Compound  Symmetry  Theory  Result
zinc-blende AlP  F-43m  DFT (PBEsol)  cell volume V 163.8 Å³; number of formula units Z 4; volume per atom 20.47 Å³
Hf2VTa2C5  Cm  DFT (r2SCAN)  cell volume V 224.1 Å³; number of atoms in the cell 20
rhombohedral Al4AsP3  R3m  PET-OMAD-S (machine-learned potential)  unit cell volume (hexagonal axes) 505.0 Å³; number of formula units Z 3
monoclinic Ag3LiMn2O6  C2/m  DFT (PBE)  cell volume V (Z = 2) 280.8 Å³
monoclinic InS (indium monosulfide)  C2/m  PBE+D3(BJ)  cell volume (8 atoms) 183.0 Å³; volume per atom 22.87 Å³
tetragonal As2ScSi2Zr  P4mm  r2SCAN+SOC  volume of the conventional unit cell 109.6 Å³; number of atoms in the cell 6
LaScCu4  P6/mmm  PET-OMat-S (machine-learned potential)  cell volume V (Z = 1) 109.3 Å³
orthorhombic F2S3SiSr2  Pnma  DFT (r2SCAN)  volume of the unit cell 629.1 Å³; number of formula units Z 4; volume per atom 19.66 Å³
cubic Be3MgTe4  P-43m  DFT (r2SCAN)  cell volume V (8 atoms) 202.7 Å³; volume per atom 25.34 Å³
rhombohedral AsAuSn  R3m  DFT (r2SCAN)  conventional cell volume (hexagonal axes) 264.6 Å³; number of formula units Z 3; volume per atom 29.40 Å³
TiZr15  Pm-3m  hybrid DFT (HSE06)  unit cell volume 363.6 Å³; number of formula units Z 1; volume per atom 22.73 Å³
hexagonal AgAlY  P6_3/mmc  MACE-MPA-0 (machine-learned potential)  unit cell volume (6 atoms) 131.0 Å³
Rh2CrGe  Fm-3m  DFT (PBE)  volume of the unit cell (Z = 4) 224.5 Å³
Cu8Ga  I4/mmm  PET-OMat-S (machine-learned potential)  unit cell volume 218.6 Å³; number of formula units Z 2
monoclinic CrMn3O8  C2/m  DFT (PBE)  unit cell volume (Z = 2) 226.8 Å³
hexagonal Ca3InNa3P4  P6_3mc  DFT (r2SCAN)  unit cell volume (Z = 2) 538.3 Å³; volume per atom 24.47 Å³
monoclinic Fe5Pd3Pt2  P2/m  hybrid DFT (HSE06)  unit cell volume 142.8 Å³; number of atoms in the cell 10; volume per atom 14.28 Å³
monoclinic ordered In0.1Ga0.5Al0.4P0.6Sb0.4  Cm  SG4  conventional cell volume (40 atoms) 954.4 Å³; volume per atom 23.86 Å³
tetragonal CdO2Sn  P4mm  DFT (LDA)  volume of the conventional unit cell (Z = 1) 64.49 Å³
triclinic Ag2SSe3SiSr  P1  OFR2  volume of the unit cell 188.7 Å³; number of formula units Z 1
RaAgPoF  P4/nmm  PET-MAD-S 1.6 (machine-learned potential)  unit cell volume (Z = 2) 228.7 Å³; volume per atom 28.59 Å³
trigonal Al2Co3CuHf2  P3m1  DFT (r2SCAN)  conventional cell volume (Z = 1) 116.6 Å³
tetragonal GePd4  P4/nbm  HSEsol  conventional cell volume 151.6 Å³; number of formula units Z 2; volume per atom 15.16 Å³
tetragonal CuPS4Sr  I-4  r2SCAN+rVV10  unit-cell volume (Z = 2) 335.7 Å³; volume per atom 23.98 Å³